At the r2SCAN level, MnPdNi2 (P4/mmm) shows a total magnetic moment of 5.49 μB per formula unit. At the r2SCAN level, Lu2YMg3 (P4/mmm) shows a total magnetic moment of 0.19 μB per formula unit. At the r2SCAN level, Sc2Si (P-62m) shows a net magnetisation of 1.93 μB per formula unit. According to HSE06, CrAu8 (I4/mmm) has a net moment per formula unit of 4.52 μB. According to r2SCAN, Li2La2Ge3 (Cmcm) has a total magnetic moment of 0.00 μB/formula unit. At the r²SCAN+rVV10 level, MnPd (P4/mmm) shows a total magnetization per formula unit of 0.00 Bohr magnetons. At the r2SCAN level, Li2NiGe (F-43m) shows a total magnetization per formula unit of 0.00 Bohr magnetons. At the PBEsol+U level, U3O8 (Cmmm) (remark: other calculations of this phase find no net moment) shows a magnetic moment of 2.00 μB/formula unit. At the r²SCAN+U level, ZnCr2O4 (P1) shows a total magnetic moment of 0.00 μB/formula unit. According to r²SCAN+rVV10, KMo3Se9 (P1) has a net moment of 0.00 μB/formula unit. According to r²SCAN+U+rVV10, NiSc2SbO6 (R3) has a magnetic moment per formula unit of 0.00 μB. According to rev-vdW-DF2, MnGe (P213) (remark: other calculations of this phase find no net moment) has a magnetic moment of 1.93 μB/formula unit. At the PBEsol level, BaNi2Ti2O7 (I4/mmm) (remark: not the ground state) shows a magnetic moment per formula unit of 3.64 μB. At the r2SCAN level, KU2S6 (R32) (remark: the magnetic order is undecided) shows a net magnetic moment of 1.00 μB per formula unit. At the r2SCAN level, CaSi6N8 (Imm2) shows a total spin moment of 0.00 μB/formula unit. According to PBEsol, CaPt2O4 (P42/mmc) has a total magnetization per formula unit of 0.00 Bohr magnetons.